TiZn3 (space group P63/mmc) was studied in r2SCAN meta-GGA, where its states at the Fermi level per eV per atom of its element (Ti 3d) equals 1.38 and its states at the Fermi level per eV per atom of its element (Zn 3d) equals 0.014.
Mg at an interstitial site (Mg_i) in Si was studied in r2SCAN with HSE06 band edges (remark: further charges may be stable), where its transition level above valence band (+2/+1) equals 1.04 eV, its transition level below conduction band (+2/+1) equals 0.11 eV, its transition level above valence band (+1/0) equals 1.12 eV and its transition level below conduction band (+1/0) equals 0.03 eV. Measurements on Si (Fd-3m) find a defect level below the conduction band of 0.25 eV (for Mg, interstitial Mg, double donor, second donor level, absorption and ESR), a defect level below the conduction band of 256.5 meV, or 0.2565 eV (for Mg, double donor, interstitial, singly ionised Mg+) and a defect level below the conduction band of 0.1075 eV (for Mg, donor, interstitial Mg(0)).
Within r2SCAN+U, MnO5Sr3 (space group I4/mcm) is found to have a gap slope with pressure of -3.0 meV/GPa, a computed gap slope with log volume of 0.26 eV, a computed least direct gap slope with log volume of 0.33 eV, a log moment slope with log volume of 0.17 and a hydrostatic bulk modulus of 89.0 GPa.
Ca vacancy in CaAl2Te4 (space group P4/nbm) was studied in r2SCAN+rVV10 with HSE06 band edges, where its unpaired electrons (charge +1) equals 1, its unpaired electrons (charge 0) equals 0.00 and its unpaired electrons (charge -2) equals 0.00.
GeIn5 (space group Cmmm) was studied in Meep, on r2SCAN, where its wire-grid extinction ratio at 248 nm equals 14.5 dB and its wire-grid transmittance at 248 nm equals 51 %.
Within r2SCAN+rVV10, AcS6UZr (space group P-31c) is found to have an electron density of states mass of 9.7 m_e, an effective density of conduction states at 300 K of 7.6e+20 per cm³, a distance to the next conduction band of its spin of 0.00 eV, a hole density of states mass of 24 m_e, an effective density of valence states at 300 K of 3e+21 per cm³ and a distance to the next valence band of its spin of 0.00 eV.
CoF4Mg (space group I41md) was studied in r2SCAN+U, where its mean on site force constant (Mg) equals 191 N/m, its mean on site force constant (Co) equals 217 N/m and its mean on site force constant (F) equals 122 N/m.
Within r2SCAN meta-GGA, the (210) surface of CoB (space group Pnma) (no spin) is found to have a work function of 5.3 eV.